Calculations on a V_Mg center in double perovskite barium magnesium tungstate (space group Fm-3m) (defect formation energy minimized over growth conditions) with r2SCAN with HSE06 band edges yield a ΔHf (EF = E_VBM + Eg/2) of 1.01 eV.
With r2SCAN+rVV10 with HSE06 band edges, we obtain for a Vac_O center in alpha-divanadium pentoxide (space group Pmmn) (4e site, x = 0.25, y = 0.1, z = 0.49, in the growth limit that most favours the defect) (remark: further charges may be stable) a ΔHf (EF = E_VBM + Eg/2) of -0.69 eV.
With r2SCAN with HSE06 band edges, we obtain for a Si_N center in Li8N2Te (space group I41md) (defect formation energy minimized over growth conditions) (remark: further charges may be stable) a ΔHf (EF = E_VBM + Eg/2) of 3.86 eV.
With r2SCAN with HSE06 band edges, we obtain for O vacancy in BaCaO2 (space group Pnma) (site 4c at 0.16 0.25 0.75, in the growth that favours it most) (remark: further charges may be stable) a ΔHf (EF = E_VBM + Eg/2) of -0.57 eV.
Calculations on a Nb_Mo center in 2H-moly disulfide (space group P63/mmc) (defect formation energy minimized over growth conditions) with r2SCAN+rVV10 with HSE06 band edges (remark: The perfect crystal gains by a distortion that a defect or a carrier set off in another calculation, so it is probably unstable at 0 K, and these numbers are for the undistorted form) yield a ΔHf (EF = E_VBM + Eg/2) of -0.32 eV.
Calculations on a V_P center in In7AlP8 (space group F-43m) (16e site, x = 0.88, y = 0.88, z = 0.88, in the growth limit that most favours the defect) with r2SCAN+rVV10 with HSE06 band edges yield a ΔHf (EF = E_VBM + Eg/2) of 1.83 eV.
With r2SCAN with HSE06 band edges, we obtain for a V_K center in α-potassium acid fluoride (space group I4/mcm) (defect formation energy minimized over growth conditions) (remark: further charges may be stable) a ΔHf (EF = E_VBM + Eg/2) of -0.93 eV.
Calculations on a N_As center in orthorhombic silicon diarsenide (Wyckoff position 4g (0.17, 0.29, 0), chemical potential limit giving the lowest defect formation energy) with r2SCAN+rVV10 with HSE06 band edges yield a ΔHf (EF = E_VBM + Eg/2) of 1.53 eV.
Calculations on a V_Cu center in Cu2GaAlSe2S2 (space group C2) (lattice site 2a (0 0 0), growth environment most favourable for its incorporation) with r2SCAN with HSE06 band edges yield a ΔHf (EF = E_VBM + Eg/2) of -0.35 eV.
Calculations on Ga vacancy in GaAl4Sb5 (space group Imm2) (in the growth that favours it most) with r2SCAN+rVV10 with HSE06 band edges (remark: further charges may be stable) yield a ΔHf (EF = E_VBM + Eg/2) of 2.04 eV.
With r2SCAN with HSE06 band edges, we obtain for N on O's site in wurtzite BeO (space group P63mc) (in the growth that favours it most) a ΔHf (EF = E_VBM + Eg/2) of 0.68 eV.
Calculations on a Tb_Mg center in Mg4TeSe3 (space group R3m) (lattice site 3a (0 0 0.49), growth environment most favourable for its incorporation) with r2SCAN+rVV10 with HSE06 band edges (remark: further charges may be stable) yield a ΔHf (EF = E_VBM + Eg/2) of 0.70 eV.
Calculations on a Li_Sr center in Sr2GaGeN (space group P21/m) (2e site, x = 0.2, y = 0.25, z = 0.97, in the growth limit that most favours the defect) with r2SCAN with HSE06 band edges yield a ΔHf (EF = E_VBM + Eg/2) of 1.18 eV.
Calculations on a F_O center in Mg5CdO6 (space group C2/m) (Wyckoff 8j, (x, y, z) = (0.24, 0.18, 0.24), defect E_f minimized over growth conditions) with r2SCAN with HSE06 band edges (remark: further charges may be stable) yield a ΔHf (EF = E_VBM + Eg/2) of 0.50 eV.
Calculations on a N_Se center in WMoTe2Se2 (space group P-6m2) (defect formation energy minimized over growth conditions) with r2SCAN+rVV10 with HSE06 band edges yield a ΔHf (EF = E_VBM + Eg/2) of 1.50 eV.
Calculations on H vacancy in rock-salt RbH (space group Fm-3m) (in equilibrium with the phases into which the crystal would decompose) with r2SCAN+rVV10 with HSE06 band edges yield a ΔHf (EF = E_VBM + Eg/2) of 0.03 eV.
With r2SCAN with HSE06 band edges, we obtain for interstitial P in CuAu-ordered Ga2AsP (space group P-4m2) (in the growth that favours it most) a ΔHf (EF = E_VBM + Eg/2) of 3.42 eV.
With r2SCAN with HSE06 band edges, we obtain for a F_O center in LaY3O6 (space group C2) (Wyckoff position 4c at (0.16, 0.41, 0.02), growth conditions giving the defect its lowest formation energy) (remark: further charges may be stable) a ΔHf (EF = E_VBM + Eg/2) of -1.20 eV.
With r2SCAN with HSE06 band edges, we obtain for Cu on Zn's site in stannite Cu2ZnSiS4 (space group I-42m) (in the growth that favours it most) a ΔHf (EF = E_VBM + Eg/2) of -0.37 eV.
Calculations on N on Al's site in Al2(CN2)3 (space group R-3c) (in equilibrium with the phases into which the crystal would decompose) with r2SCAN with HSE06 band edges yield a ΔHf (EF = E_VBM + Eg/2) of 6.93 eV.
With r2SCAN with HSE06 band edges, we obtain for a Li_Zn center in Cu2ZnSiTeS3 (space group Cm) (defect formation energy minimized over growth conditions) a ΔHf (EF = E_VBM + Eg/2) of -0.20 eV.
With r2SCAN with HSE06 band edges, we obtain for a Cl_O center in CaFe2O4-type strontium yttrate (Wyckoff position 4c at (0.07, 0.25, 0.58), growth conditions giving the defect its lowest formation energy) (remark: further charges may be stable) a ΔHf (EF = E_VBM + Eg/2) of 0.63 eV.
Calculations on a Cs_i center in Cs3ZnH5 (space group I4/mcm) (μi fixed by the host's decomposition phases) with r2SCAN with HSE06 band edges yield a ΔHf (EF = E_VBM + Eg/2) of 1.02 eV.
Calculations on a Se_As center in BaAgAs (space group P63/mmc) (defect formation energy minimized over growth conditions) with r2SCAN+rVV10 with HSE06 band edges yield a ΔHf (EF = E_VBM + Eg/2) of 1.51 eV.
Calculations on In on Sn's site in half-Heusler TaCoSn (space group F-43m) (in the growth that favours it most) with r2SCAN with HSE06 band edges (remark: further charges may be stable) yield a ΔHf (EF = E_VBM + Eg/2) of 0.75 eV.
Calculations on an O_i center in huntite-type neodymium gallium borate (defect formation energy minimized over growth conditions) with r2SCAN with HSE06 band edges (remark: further charges may be stable) yield a ΔHf (EF = E_VBM + Eg/2) of 2.13 eV.
Calculations on Sr vacancy in SrMg2Sb2 (space group P-3m1) (in the growth that favours it most) with r2SCAN+rVV10 with HSE06 band edges yield a ΔHf (EF = E_VBM + Eg/2) of 0.88 eV.
Calculations on a H_i center in antimony orthophosphate (space group P21/m) (defect formation energy minimized over growth conditions) with r2SCAN+rVV10 with HSE06 band edges yield a ΔHf (EF = E_VBM + Eg/2) of 1.39 eV.
Calculations on a Rb_i center in Rb2(OH)Br (space group P21/m) (defect formation energy minimized over growth conditions) with r2SCAN+rVV10 with HSE06 band edges yield a ΔHf (EF = E_VBM + Eg/2) of 0.04 eV.
With r2SCAN with HSE06 band edges, we obtain for a V_Ge center in olivine-type Mg2GeS4 (defect formation energy minimized over growth conditions) (remark: further charges may be stable) a ΔHf (EF = E_VBM + Eg/2) of 2.36 eV.
With r2SCAN with HSE06 band edges, we obtain for a Mg_Ga center in SrGaAlS4 (space group P4/nbm) (defect formation energy minimized over growth conditions) (remark: further charges may be stable) a ΔHf (EF = E_VBM + Eg/2) of 0.26 eV.
With r2SCAN with HSE06 band edges, we obtain for a Se_Sb center in PtSiSb (space group Pbca) (defect formation energy minimized over growth conditions) a ΔHf (EF = E_VBM + Eg/2) of 0.75 eV.